formula  symmetry  functional  result
WMoRu3Ir3  Amm2  PET-OMAD-S (machine-learned potential)  volume of the unit cell 224.4 Å³; number of atoms in the cell 16
KBi  Cmcm  r2SCAN+rVV10  unit cell volume (8 atoms) 325.2 Å³
SnSb2Te4  R-3m, rhombohedral  LDA  unit cell volume (hexagonal axes) 654.9 Å³; number of atoms in the cell 21
YCuO3  Pnma  r²SCAN  unit cell volume (20 atoms) 225.0 Å³
FeTa4Si3  I4/mcm, tetragonal  r²SCAN  cell volume V 477.8 Å³; number of atoms in the cell 32
YCu11Al  C2/m  r²SCAN  cell volume V (Z = 2) 341.4 Å³
GeTiO3  P4mm  TPSS  cell volume V 62.44 Å³; number of formula units Z 1; volume per atom 12.49 Å³
Al2Ni  Immm, orthorhombic  r²SCAN  unit cell volume (Z = 2) 78.26 Å³
Ba3BeN2O  P4/mmm  PBEsol  volume of the conventional unit cell (7 atoms) 140.2 Å³; volume per atom 20.03 Å³
InGeSe  R-3m  r²SCAN  volume of the unit cell (hexagonal axes, Z = 6) 507.4 Å³
WTaS3Se  P3m1, trigonal  PBE+D3(BJ)  unit cell volume 112.0 Å³; number of atoms in the cell 6
Ti3ZrSi2Ge2  Pmm2, orthorhombic  PBE  unit-cell volume 131.6 Å³; number of formula units Z 1